Computed values

As2MnSc3Zr3 (P-62m) was studied in DFT-r2SCAN, where its scandium electric field gradient (Vzz) equals -3.72 ×10²¹ V/m², its ηQ(Sc) equals 0.05, its Sc quadrupolar coupling constant CQ (absolute value) equals 19.8 MHz, its Sc NQR frequency ν_NQR (highest line) equals 4.24 MHz, its zirconium electric field gradient (Vzz) equals 2.82 ×10²¹ V/m² and its ηQ(Zr) equals 0.06. AlGeW (I4mm) was studied in DFT-r2SCAN, where its tungsten electric field gradient (Vzz) equals -4.64 ×10²¹ V/m², its ηQ(W) equals 0.00, its aluminum electric field gradient (Vzz) equals -1.63 ×10²¹ V/m², its ηQ(Al) equals 0.00, its Al quadrupolar coupling constant CQ (absolute value) equals 5.76 MHz and its Al NQR frequency ν_NQR (highest line) equals 1.73 MHz.